DFT results

r²SCAN+U gives GaCrGeO6 (P42nm) a vibrational contribution to the entropy at 50 K of 3.6 J/(mol K), a vibrational contribution to the entropy at 100 K of 23.4 J/(mol K), a vibrational contribution to the entropy at 200 K of 80.1 J/(mol K), a vibrational contribution to the entropy at 298 K of 135.9 J/(mol K), a vibrational contribution to the entropy at 600 K of 265.5 J/(mol K) and a vibrational contribution to the entropy at 1000 K of 373.5 J/(mol K).
r2SCAN predicts that Mn4Ni15In (#123) has a hull distance of 20 meV/atom, a cohesive energy of 4.42 eV atom⁻¹, a density of states at the Fermi energy of 0.49 per eV per atom, a Sommerfeld constant without mass enhancement of 23.2 mJ/(mol K²) and a mass density of 8.80 g/cc.
PBEsol+DMFT predicts that the (100) surface plane of Co7Ga3 (#12) (film 11.3 angstroms in thickness) (remark: doubtful: the cells may differ in a second way, such as a distortion that only some of them made, so their differences needn't come from the stated change) has a Sommerfeld parameter γ of 142.8 mJ/(mol K²).
harmonic phonons (r²SCAN, with PBEsol+U's Born charges) gives Li2EuHfF8 (#82) a vibrational contribution to the entropy at 298 K using the r²SCAN functional of 278 J/(mol K), a C_V(298 K) from r2SCAN harmonic phonons of 251 J/(mol K), a highest zone-centre mode frequency from r²SCAN, neglecting LO–TO splitting of 513 cm^-1, a softest unstable phonon frequency calculated with the r2SCAN functional (negative, or 0 if there is none) of 0 cm^-1, a r2SCAN frequency of the lowest optical mode at Γ (negative values denote imaginary frequencies) of 73 cm^-1 and a r²SCAN mean phonon frequency of 286 cm^-1.
r2SCAN gives AgTeO2(NO3) (#60) a vibrational contribution to the entropy at 50 K of 29.6 J/(mol K), a vibrational contribution to the entropy at 100 K of 75.2 J/(mol K), a vibrational contribution to the entropy at 200 K of 146.4 J/(mol K), a vibrational contribution to the entropy at 298 K of 198.4 J/(mol K), a vibrational contribution to the entropy at 600 K of 310.4 J/(mol K) and a vibrational contribution to the entropy at 1000 K of 404.0 J/(mol K).
r2SCAN gives CsCl-type PdZn a hull distance of 11 meV/atom, a cohesive energy of 3.37 eV atom⁻¹, a density of states at the Fermi energy of 0.39 per eV per atom, a Sommerfeld constant without mass enhancement of 1.82 mJ/(mol K²) and a mass density of 10.25 g/cc.
r²SCAN+rVV10 predicts that Ba2In3Bi5 (Ibam) has a hull distance of 93 meV/atom, a cohesive energy of 2.95 eV atom⁻¹, a density of states at the Fermi energy of 0.34 per eV per atom, a Sommerfeld constant without mass enhancement of 8.0 mJ/(mol K²), a mass density of 7.79 g/cc and a spin-orbit-corrected formation energy per atom of -0.430 eV atom⁻¹.
r2SCAN gives Pt7Cu4 (#1) a hull distance of 50 meV/atom, a cohesive energy of 5.14 eV atom⁻¹, a density of states at the Fermi energy of 1.00 per eV per atom, a Sommerfeld constant without mass enhancement of 25.9 mJ/(mol K²), a mass density of 17.36 g/cc and a spin-orbit-corrected formation energy per atom of -0.105 eV atom⁻¹.
r²SCAN, harmonic gives LuAgTe2 (#156) a high-to-low edge ratio of the lowest-lying vibrational band gap at the r2SCAN level (1 if no gap opens) of 1, a r2SCAN ZPE of 16.8 meV/atom and a vibrational contribution to the entropy at 298 K using the r²SCAN functional of 196.8 J/(mol K).
PBEsol+DMFT gives Nb6C (#162) a Sommerfeld parameter γ of 18.186 mJ/(mol K²).
In the lab, CaH2 (Pnma) shows a standard entropy of 42 J/(mol K) (orthorhombic, 298 K). r²SCAN, harmonic predicts that cotunnite-type CaH2 (Pnma) has a high-to-low edge ratio of the lowest-lying vibrational band gap at the r2SCAN level (1 if no gap opens) of 2.16, a r2SCAN ZPE of 120.4 meV/atom and a vibrational contribution to the entropy at 298 K using the r²SCAN functional of 35.4 J/(mol K).
r²SCAN+rVV10 predicts that Ga3AsTe3 (Cm) has a hull distance of 22 meV/atom, a cohesive energy of 3.19 eV atom⁻¹, a density of states at the Fermi energy of 0.006 per eV per atom, a Sommerfeld constant without mass enhancement of 0.098 mJ/(mol K²), a mass density of 5.59 g/cc and a spin-orbit-corrected formation energy per atom of -0.372 eV atom⁻¹.
PBEsol predicts that ScYAuAg (#216) has a lowest q = 0 optical phonon frequency ν_opt (minus sign if imaginary) of 52.71 cm^-1, an orientation-averaged linear thermal expansion coefficient α_L(300 K) of 14.54 ppm/°C, a mode-averaged Grüneisen parameter at T = 300 K of 2.075, a molar heat capacity at constant pressure and 300 K of 102.08 J/(mol K) and a third-law entropy at 298.15 K of 191.04 J/(mol K).
r2SCAN gives Pd2BiSb (#57) a hull distance of 0.0 meV/atom, a cohesive energy of 3.63 eV atom⁻¹, a density of states at the Fermi energy of 0.43 per eV per atom, a Sommerfeld constant without mass enhancement of 4.04 mJ/(mol K²), a mass density of 10.43 g/cc and a spin-orbit-corrected formation energy per atom of -0.341 eV atom⁻¹.
PBEsol+DMFT predicts that the (010) surface plane of IrCoNiAl3 (#38) (film 4.1 angstroms in thickness) has a Sommerfeld parameter γ of 19.722 mJ/(mol K²).
r2SCAN gives full-Heusler Ni2HfSn (#225) a constant-pressure heat capacity at 300 K of 100.8 J/(mol K), a heat capacity per unit mass at 300 K of 0.243 kJ/(kg K) and an electronic heat capacity of 1.2 J/(mol K).
r2SCAN gives Sr2PdZn3Ga4 (#115) a hull distance of 41 meV/atom, a cohesive energy of 2.82 eV atom⁻¹, a density of states at the Fermi energy of 0.43 per eV per atom, a Sommerfeld constant without mass enhancement of 10.2 mJ/(mol K²) and a mass density of 6.23 g/cc.
r2SCAN predicts that Nb4RuPt3 (#47) has a hull distance of 13 meV/atom, a cohesive energy of 6.73 eV atom⁻¹, a density of states at the Fermi energy of 0.72 per eV per atom, a Sommerfeld constant without mass enhancement of 13.52 mJ/(mol K²), a mass density of 13.7 g/cc and a spin-orbit-corrected formation energy per atom of -0.594 eV atom⁻¹.
r2SCAN gives ordered Ta0.5Nb0.5Ni3 (#25) a hull distance of 2 meV/atom, a cohesive energy of 5.60 eV atom⁻¹, a density of states at the Fermi energy of 0.61 per eV per atom, a Sommerfeld constant without mass enhancement of 5.76 mJ/(mol K²), a mass density of 10.82 g/cc and a spin-orbit-corrected formation energy per atom of -0.312 eV atom⁻¹.
r2SCAN predicts that BaZr3N4 (#194) has a hull distance of 62 meV/atom, a cohesive energy of 6.46 eV atom⁻¹, a density of states at the Fermi energy of 0.24 per eV per atom, a Sommerfeld constant without mass enhancement of 4.56 mJ/(mol K²) and a mass density of 7.01 g/cc.
r2SCAN gives HfTi4Bi4 (#87) a hull distance of 4 meV/atom, a cohesive energy of 4.06 eV atom⁻¹, a density of states at the Fermi energy of 0.53 per eV per atom, a Sommerfeld constant without mass enhancement of 11.16 mJ/(mol K²), a mass density of 9.14 g/cc and a spin-orbit-corrected formation energy per atom of -0.220 eV atom⁻¹.
r²SCAN+rVV10 predicts that HfSnSe4 (#12) has a vibrational contribution to the entropy at 50 K of 40.2 J/(mol K), a vibrational contribution to the entropy at 100 K of 100.2 J/(mol K), a vibrational contribution to the entropy at 200 K of 187.8 J/(mol K), a vibrational contribution to the entropy at 298 K of 244.2 J/(mol K), a vibrational contribution to the entropy at 600 K of 346.8 J/(mol K) and a vibrational contribution to the entropy at 1000 K of 422.4 J/(mol K).
When TiAl3 (γ, I4/mmm) is measured, the standard entropy is 94.6 J/(mol K) (298 K). r2SCAN gives L12 TiAl3 (Pm-3m) a vibrational contribution to the entropy at 50 K of 2.0 J/(mol K), a vibrational contribution to the entropy at 100 K of 15.6 J/(mol K), a vibrational contribution to the entropy at 200 K of 55.2 J/(mol K), a vibrational contribution to the entropy at 298 K of 87.6 J/(mol K), a vibrational contribution to the entropy at 600 K of 152.4 J/(mol K) and a vibrational contribution to the entropy at 1000 K of 202.4 J/(mol K).
r2SCAN predicts that Cu13Si2 (#2) has a hull distance of 28 meV/atom, a cohesive energy of 4.02 eV atom⁻¹, a density of states at the Fermi energy of 0.27 per eV per atom, a Sommerfeld constant without mass enhancement of 9.4 mJ/(mol K²) and a mass density of 8.46 g/cc.